crystal  symmetry  lab value  method  remark  result
C6H14CuO8  P21/c, no. 14  -  r2SCAN+rVV10  -  energy above hull 179 meV/atom; cohesive energy 4.32 eV/atom; density 1.99 g/cm³
AlSc3C3  Pnma, no. 62  -  r2SCAN meta-GGA  -  energy above hull 22 meV/atom; cohesive energy 6.10 eV/atom; density 3.68 g/cm³
Ca6Te5Se  C2/m, no. 12  -  r2SCAN+rVV10  -  energy above hull 13 meV/atom; cohesive energy 4.36 eV/atom; density 4.29 g/cm³; formation energy with spin-orbit coupling -1.974 eV/atom
CuRbF3  I4/mcm, no. 140  -  r2SCAN meta-GGA  -  energy above hull 0.0 meV/atom; cohesive energy 3.84 eV/atom; density 4.82 g/cm³
LiAuSe  Fddd  -  r2SCAN meta-GGA  -  energy above hull 14 meV/atom; cohesive energy 3.25 eV/atom; density 7.27 g/cm³; formation energy with spin-orbit coupling -0.729 eV/atom
MnLi2Br6  R-3, no. 148  -  r2SCAN+U+rVV10  -  energy above hull 59 meV/atom; density 4.12 g/cm³
VInO4  I41/amd, no. 141  VInO4 (phase not stated): density = 4.61 g/cm³ (crystalline phase)  r2SCAN meta-GGA  -  energy above hull 61 meV/atom; cohesive energy 5.29 eV/atom; density 5.20 g/cm³
Al3Li4Ge3O12Cl sodalite  -  -  r2SCAN meta-GGA  -  energy above hull 12 meV/atom; cohesive energy 5.25 eV/atom; density 2.90 g/cm³
Ga6Cs2Ge3Te14  P-3m1, no. 164  density = 5.309 g/cm³ (trigonal, calculated from lattice parameters)  r2SCAN+rVV10  -  energy above hull 0.0 meV/atom; cohesive energy 3.18 eV/atom; density 5.26 g/cm³; formation energy with spin-orbit coupling -0.494 eV/atom
OsNbSb  F-43m, no. 216  -  r2SCAN meta-GGA  -  energy above hull 0.0 meV/atom; cohesive energy 6.09 eV/atom; density 11.28 g/cm³; formation energy with spin-orbit coupling -0.377 eV/atom
CsDySe2O8  P-3, no. 147  -  r2SCAN meta-GGA  4f levels left out  energy above hull 0.0 meV/atom; density 4.19 g/cm³
scheelite-type CrCaO4  -  CrCaO4 (I41/amd): density = 3.12 g/cm³  r2SCAN meta-GGA  -  energy above hull 27 meV/atom; cohesive energy 5.32 eV/atom; density 3.51 g/cm³
C16H14F2O3S  P1  -  r2SCAN+rVV10  -  energy above hull 297 meV/atom; cohesive energy 4.93 eV/atom; density 1.58 g/cm³
Pb2Rb2Te2S  C2/m, no. 12  -  r2SCAN+rVV10  -  energy above hull 71 meV/atom; cohesive energy 3.07 eV/atom; density 5.17 g/cm³; formation energy with spin-orbit coupling -0.747 eV/atom
CsHgCl3  P32  -  r2SCAN+rVV10  -  energy above hull 0.0 meV/atom; cohesive energy 2.59 eV/atom; density 4.74 g/cm³; formation energy with spin-orbit coupling -1.499 eV/atom
OsHgNaO4  Cmcm, no. 63  -  r2SCAN+rVV10  -  energy above hull 152 meV/atom; cohesive energy 4.16 eV/atom; density 5.97 g/cm³; formation energy with spin-orbit coupling -1.021 eV/atom